Task: estimate the r²SCAN+rVV10 result for the (310) surface of MgZn2Te3 (Cmc21).
Answer: surface energy 0.4 J/m²

Task: estimate the r²SCAN result for the (0001) surface of TaTi₂NaN₄ (P6₃/mmc, #194).
Answer: surface energy 1.1 J/m²